Crystal & Space group & Method & Result \\
\hline
orthorhombic zinc germanium dinitride & - & r2SCAN-L & unit-cell volume 183.5 Å³; number of formula units Z 4 \\
BiO4Zr & P-1, triclinic & DFT (r2SCAN) & unit-cell volume (Z = 4) 318.5 Å³ \\
BiIn2LiS2 & I-4m2, tetragonal & optB88-vdW & unit-cell volume 336.6 Å³; number of atoms in the cell 12 \\
AlCa2LaO & P4/mmm, tetragonal & DFT (LDA) & unit-cell volume 112.2 Å³; number of formula units Z 1; volume per atom 22.45 Å³ \\
ordered Zr0.5Ti0.5S2 & P-3m1, trigonal & PBE+D3(BJ) & unit-cell volume 119.7 Å³; number of atoms in the cell 6; volume per atom 19.95 Å³ \\
AcInLaN3 & P21/m, monoclinic & DFT (r2SCAN) & unit-cell volume (12 atoms) 207.2 Å³; volume per atom 17.27 Å³ \\
BaCa3Te4 & P4/mmm & CAM-B3LYP+SOC & unit-cell volume 290.3 Å³; number of formula units Z 1; volume per atom 36.28 Å³ \\
Al5As4InP2 & P3m1, trigonal & DFT (r2SCAN) & unit-cell volume (Z = 1) 275.3 Å³ \\
ordered Mg3As0.5P1.5 & R-3m, rhombohedral & DFT (PBEsol) & unit-cell volume (hexagonal axes, 30 atoms) 656.2 Å³ \\
Bi2S3Se & Cmc21, orthorhombic & vdW-DF-cx & unit-cell volume 596.4 Å³; number of formula units Z 4 \\
Fe6HfSn6 & P6/mmm, hexagonal & DFT (r2SCAN) & unit-cell volume (Z = 1) 221.5 Å³; volume per atom 17.04 Å³ \\
AsBi3Te6 & R3m, rhombohedral & vdW-DF-cx & unit-cell volume (hexagonal axes, 30 atoms) 964.8 Å³; volume per atom 32.16 Å³ \\
Ba4GeSi3Sr4 & P-43m, cubic & DFT (PBEsol) & unit-cell volume (12 atoms) 464.4 Å³ \\
CoNi2Se4 & C2/m, monoclinic & PET-MAD-S 1.6 (machine-learned potential) & unit-cell volume (Z = 2) 228.0 Å³ \\
As2Nb3P2Ta & Cm, monoclinic & PET-OMat-S+D3(BJ) (machine-learned potential) & unit-cell volume 262.3 Å³; number of formula units Z 2 \\
AlCu2O4Sc & P-3m1, trigonal & PBEsol+U & unit-cell volume (Z = 1) 90.84 Å³ \\
Pd3Pt4 & Immm, orthorhombic & EAM (force field) & unit-cell volume 207.0 Å³; number of atoms in the cell 14; volume per atom 14.78 Å³ \\
I2LuO2Sc & P4mm, tetragonal & PBE+D3(BJ) & unit-cell volume 127.9 Å³; number of formula units Z 1 \\
aluminium bromide & P21/c, monoclinic & HSE06+D3 & unit-cell volume 505.0 Å³; number of formula units Z 4; volume per atom 31.56 Å³ \\
MgO6SnY2 & R3, rhombohedral & DFT (r2SCAN) & unit-cell volume (hexagonal axes) 375.6 Å³; number of formula units Z 3 \\
hcp Ru & P63/mmc & DFT (PBE) & unit-cell volume 27.56 Å³; number of atoms in the cell 2 \\
Ga4BiAs3 & P-43m & r2SCAN+rVV10 & unit-cell volume 196.6 Å³; number of formula units Z 1 \\
Ag6SiZn2 & Imm2, orthorhombic & DFT (r2SCAN) & unit-cell volume 583.2 Å³; number of formula units Z 4; volume per atom 16.20 Å³ \\
BaCuAg2In & I4mm & DFT (r2SCAN) & unit-cell volume (Z = 2) 243.6 Å³ \\
As4LiRh6 & P-6m2, hexagonal & DFT (r2SCAN) & unit-cell volume (11 atoms) 165.6 Å³; volume per atom 15.05 Å³ \\
ZrPt4HgAu3 & Fmm2 & DFT (PBEsol) & unit-cell volume (36 atoms) 598.5 Å³ \\
AgOScSe & P4/nmm, tetragonal & DFT (r2SCAN) & unit-cell volume 133.5 Å³; number of formula units Z 2 \\
Ga2Ge2Mg & P-3m1, trigonal & DFT (r2SCAN) & unit-cell volume (Z = 1) 100.2 Å³ \\
Rb3CoF6 & C2/m & r2SCAN+U & unit-cell volume (Z = 2) 365.0 Å³ \\
ordered Sn0.4Si0.1Ge0.5 & Imm2, orthorhombic & hybrid DFT (HSE06) & unit-cell volume (20 atoms) 543.1 Å³; volume per atom 27.16 Å³ \\
Be3MgS3Se & R3m, rhombohedral & DFT (PBEsol) & unit-cell volume (hexagonal axes) 400.6 Å³; number of atoms in the cell 24 \\
Au7Ga3Ni2 & P4/mmm, tetragonal & DFT (r2SCAN) & unit-cell volume (Z = 1) 185.5 Å³ \\